high-temperature cubic Ni3Sn
functional: r2SCAN
unit cell volume: 202.3 Å³
number of atoms in the cell: 16

Al8Hf (space group I4/mmm)
functional: LDA+SOC
unit cell volume: 292.1 Å³
number of formula units Z: 2

HfSiZr (space group P63/mmc)
functional: r2SCAN
unit cell volume: 111.1 Å³
number of atoms in the cell: 6

RbYb(SO4)2 (space group P2/c)
functional: r2SCAN
unit cell volume (Z = 2): 340.6 Å³